Simulation summary

* CsLiSnBr$_{6}$ [P312, no. 149]: r²SCAN+rVV10 mean net atomic charge of Cs from Bader analysis 0.88 e, mean net atomic charge of Li from Bader analysis 0.91 e, mean net atomic charge of Sn from Bader analysis 1.82 e, mean net atomic charge of Br from Bader analysis -0.60 e
* Na$_{2}$CuAlAs$_{2}$ [Ibam, no. 72]: r2SCAN mean net atomic charge of Na from Bader analysis 0.83 e, mean net atomic charge of Cu from Bader analysis 0.10 e, mean net atomic charge of Al from Bader analysis 2.02 e, mean net atomic charge of As from Bader analysis -1.89 e
* Sc$_{2}$TiAl$_{3}$ [P6$_{3}$/mmc, no. 194]: r2SCAN mean net atomic charge of Sc from Bader analysis 1.40 e, mean net atomic charge of Ti from Bader analysis 0.48 e, mean net atomic charge of Al from Bader analysis -1.09 e
* NpZrS$_{4}$ [C2/m, no. 12]: r²SCAN+rVV10 mean net atomic charge of Np from Bader analysis 2.03 e, mean net atomic charge of Zr from Bader analysis 2.21 e, mean net atomic charge of S from Bader analysis -1.06 e